First-principles data

We ran r2SCAN meta-GGA on the magnesium-tantalum pair (Mg_Hf–Ta_Hf) in hafnium oxide (space group Pca2_1) (remark: the host may rearrange around Mg_Hf–Ta_Hf(+1); the host may rearrange around Mg_Hf(0)) and found that its binding energy (positive if they attract) (Mg_Hf(0) + Ta_Hf(+1) → Mg_Hf–Ta_Hf(+1)) is 0.63 eV.

We ran r2SCAN meta-GGA on Ni3RhSi2 (space group Pmc2_1) and found that its colour CIELAB (L*) is 75, its colour CIELAB (a*) is 2, its colour CIELAB (b*) is 1 and its colour CIELAB (C*) is 2.

We ran r2SCAN meta-GGA on NiRh4Ir2Pt2 (space group C2/m) and found that its plasma frequency is 3.72 eV, its rms Fermi velocity is 2.54 ×10⁵ m/s, its resistivity times mean free path is 10.1 ×10⁻¹⁶ Ω m², its lowest plasma frequency is 3.18 eV, its highest plasma frequency is 4.11 eV and its resistivity times mean free path along best axis is 8.88 ×10⁻¹⁶ Ω m².

We ran r2SCAN meta-GGA on amorphous Co44P25Fe16Ta15 (remark: a learned potential made the glass) and found that its density is 9.66 g/cm³.

When Y4Ge2BrCl3 (space group Cm) is calculated with rVV10, the energy of formation is -1.7 eV/atom.

We ran r2SCAN+rVV10 on C5H11GdO8 (space group P2_1/m) and found that its electron density of states mass is 36 m_e, its effective density of conduction states at 300 K is 5.3e+21 per cm³, its distance to the next conduction band of its spin is 0.00 eV, its distance to the conduction bottom of the other spin is 0.29 eV, its hole mass is 10 m_e and its hole density of states mass is 8.8 m_e.

When Ho2Cu2O5 (space group Pna2_1) is calculated with r2SCAN+U, the mean Bader charge (Ho) is 2.20 e, the mean Bader charge (Cu) is 1.12 e and the mean Bader charge (O) is -1.33 e.

When CoTi2WN5 (space group P1) is calculated with r2SCAN meta-GGA, the density is 7.10 g/cm³, the cohesive energy is 6.04 eV/atom and the states at Fermi level is 0.06 per eV per atom.

We ran r2SCAN+rVV10 on W2TiMoTe8 (space group P-6m2) (-0.75% uniaxial strain along [11-20]) and found that its calculated band gap is 0.0 eV.

We ran AM05 on NbPd2Al (space group P4/mmm) and found that its volume is 15 Å³/atom.

We ran r2SCAN meta-GGA on Mg6IrAu5 (space group Cmmm) and found that its states at the Fermi level is 0.31 per eV per atom.

When MgAlNbWN4 (space group Pmma) is calculated with r2SCAN meta-GGA, the bulk modulus is 294 GPa.

When TiV3W2 (space group P-3m1) is calculated with r2SCAN meta-GGA, the volume is 15 Å³/atom.

When KBaGdWO6 (space group F-43m) is calculated with r2SCAN meta-GGA, the magnetisation is 0.55 T.

We ran r2SCAN meta-GGA on W2Rh2CoAl5 (space group P-1) (P-1 order) and found that its volume is 14 Å³/atom.

We ran r2SCAN meta-GGA on La2Pd2GeBi (space group P-6m2) and found that its quadrupole coupling size (Ge) is 17.1 MHz, its highest NQR line (Ge) is 2.85 MHz, its field gradient Vzz (Bi) is -22.7 ×10²¹ V/m², its field gradient's asymmetry (Bi) is 0.00, its quadrupole coupling size (Bi) is 231 MHz and its highest NQR line (Bi) is 38.6 MHz.

When MgFe3C (space group R-3m) is calculated with r2SCAN meta-GGA, the net moment is 0.0 μB/atom.

When Cl on O's site in CsNO2 (space group P3121) is calculated with HSE06 hybrid DFT, the transition level above valence band (+1/0) is 0.61 eV and the transition level below conduction band (+1/0) is 3.68 eV.

When Li2MnCl4 (space group I-42m) (spins up-up-down) is calculated with revM06, the calculated band gap is 7.6 eV.

We ran r2SCAN+rVV10 on YCu2ScTe4 (space group P2/m) and found that its mean on site force constant (Y) is 98 N/m, its mean on site force constant (Cu) is 61 N/m, its mean on site force constant (Sc) is 82 N/m and its mean on site force constant (Te) is 110 N/m.

When YSAG (yttrium scandium aluminum garnet) (on the r2SCAN structure) is calculated with DD-RSH-CAM with spin-orbit coupling, the calculated least direct gap is 7.73 eV. Experiment gives it a band gap of 6.0 eV (garnet, 298 K).

We ran r2SCAN meta-GGA on CaPd4In (space group F-43m) and found that its wavelength (dip in reflectance) is 610 nm and its reflectance (dip in reflectance) is 61 %.

When Ti4ON3 (space group Pm-3m) is calculated with r2SCAN meta-GGA, the net moment is 0.0 μB/atom.

We ran r2SCAN with HSE06 band edges on oxygen on the sulfur site (O_S) in vysotskite (palladium sulfide) (space group P4_2/m) (in the growth that favours it most) and found that its formation energy with Fermi level in mid gap is 0.77 eV.